Computed values

* AlB2-type erbium disilicide: PBE+D3 unit cell volume 54.00 Å³, number of formula units Z 1